Computed values

| Formula | Space group | Case | Functional | Remark | Result |
|---|---|---|---|---|---|
| aluminum vanadium oxide (AlVO4) | #2 | Al_V defect, Wyckoff 2i, at 0.2 0.1 0.84 in direct coordinates | r²SCAN with HSE06 band edges | further charges may be stable | no-phonon line energy for hole trapping by the defect in charge state -2 2.55 eV; Franck–Condon shift for hole capture at charge -2 0.87 eV; mean phonon energy of the q → q + 1 hole-capture transition with q = -2 54 meV; lower bound on the Huang–Rhys factor S for hole capture in charge state -2 16.2; ΔEb (classical, nonradiative hole capture, q = -2) 0.81 eV; vertical emission energy for radiative hole capture by the -2 state 1.68 eV |
| double perovskite La2MgTiO6 | - | V_Mg defect | r²SCAN with HSE06 band edges | - | 0–0 transition energy for electron capture starting from charge state +2 3.66 eV |
| rubidium iodide (RbI3) | #62 | H_i defect | r²SCAN+rVV10 with HSE06 band edges | - | 0–0 transition energy for electron capture starting from charge state 0 1.38 eV; lattice relaxation energy for electron capture by the 0 charge state 0.71 eV; mean phonon energy of the q → q − 1 electron-capture transition with q = 0 66 meV; classical NMP barrier (e⁻ capture, initial charge state 0) 0.16 eV; peak emission energy Eem for electron capture at charge 0 (if radiative) 0.67 eV; PL FWHM (300 K, electron capture, initial charge 0) 0.55 eV |
| SrZrO3 | Pnma | Zr vacancy | r²SCAN with HSE06 band edges | - | 0–0 transition energy for electron capture starting from charge state 0 3.41 eV; lattice relaxation energy for electron capture by the 0 charge state 3.20 eV |
| sodium samarium bromide (Na3SmBr6) | #148 | H_i defect | r²SCAN+rVV10 with HSE06 band edges | - | no-phonon line energy for hole trapping by the defect in charge state -1 2.90 eV; Franck–Condon shift for hole capture at charge -1 1.38 eV; mean phonon energy of the q → q + 1 hole-capture transition with q = -1 45 meV; ΔEb (classical, nonradiative hole capture, q = -1) 0.42 eV; vertical emission energy for radiative hole capture by the -1 state 1.52 eV; FWHM at 300 K of the luminescence from hole capture by a centre of charge -1 0.70 eV |
| Ba2Si3O8 | #14 | Cl_O defect, 4e site (0.23, 0.23, 0.48) | r²SCAN with HSE06 band edges | - | no-phonon line energy for hole trapping by the defect in charge state -1 4.35 eV; Franck–Condon shift for hole capture at charge -1 2.24 eV; vertical emission energy for radiative hole capture by the -1 state 2.11 eV; FWHM at 300 K of the luminescence from hole capture by a centre of charge -1 0.92 eV |
| wurtzite BP | - | H_i defect | r²SCAN with HSE06 band edges | further charges may be stable | 0–0 transition energy for electron capture starting from charge state +1 0.95 eV; classical NMP barrier (e⁻ capture, initial charge state +1) 0.00 eV |
| magnesium vanadium oxide (Mg3V2O8) | #166 | O_i defect | r²SCAN with HSE06 band edges | - | 0–0 transition energy for electron capture starting from charge state +1 3.27 eV; lattice relaxation energy for electron capture by the +1 charge state 0.96 eV; mean phonon energy of the q → q − 1 electron-capture transition with q = +1 82 meV; classical NMP barrier (e⁻ capture, initial charge state +1) 1.39 eV; peak emission energy Eem for electron capture at charge +1 (if radiative) 2.31 eV; PL FWHM (300 K, electron capture, initial charge +1) 0.69 eV |
| beta-RbSmMo2O8 | - | Sm_Rb defect | r²SCAN with HSE06 band edges | further charges may be stable | no-phonon line energy for hole trapping by the defect in charge state +1 4.23 eV; Franck–Condon shift for hole capture at charge +1 0.59 eV; mean phonon energy of the q → q + 1 hole-capture transition with q = +1 75 meV; lower bound on the Huang–Rhys factor S for hole capture in charge state +1 7.9; ΔEb (classical, nonradiative hole capture, q = +1) 5.56 eV; vertical emission energy for radiative hole capture by the +1 state 3.64 eV |
| CaAlSiO4F | C2/c | F vacancy | r²SCAN with HSE06 band edges | - | no-phonon line energy for hole trapping by the defect in charge state 0 4.37 eV; Franck–Condon shift for hole capture at charge 0 1.87 eV; mean phonon energy of the q → q + 1 hole-capture transition with q = 0 65 meV; lower bound on the Huang–Rhys factor S for hole capture in charge state 0 28.6; ΔEb (classical, nonradiative hole capture, q = 0) 0.84 eV; vertical emission energy for radiative hole capture by the 0 state 2.50 eV |
| mercury cadmium sulfide (HgCd2S3) | #9 | Ni_Cd defect, 4a (0.5, 0.08, 0.5) | r²SCAN+rVV10 with HSE06 band edges | - | 0–0 transition energy for electron capture starting from charge state +1 1.20 eV; lattice relaxation energy for electron capture by the +1 charge state 0.26 eV; mean phonon energy of the q → q − 1 electron-capture transition with q = +1 29 meV; HR factor S, lower limit (e⁻ capture, charge state +1) 9.0; classical NMP barrier (e⁻ capture, initial charge state +1) 0.83 eV; peak emission energy Eem for electron capture at charge +1 (if radiative) 0.93 eV |
| chalcopyrite ZnSnP2 | I-42d | Mn on Sn's site | r²SCAN with HSE06 band edges | - | no-phonon line energy for hole trapping by the defect in charge state -2 0.91 eV; Franck–Condon shift for hole capture at charge -2 0.08 eV; vertical emission energy for radiative hole capture by the -2 state 0.83 eV; FWHM at 300 K of the luminescence from hole capture by a centre of charge -2 0.15 eV |